Computed values

We ran r2SCAN+U on Ge2NiO5 in #8 and found that its magnetic moment per formula unit is 0.00 μB.
When TiAl in Fd-3m is calculated with AM05 (remark: another spin order may be lower), the magnetic moment per formula unit is 1.14 μB.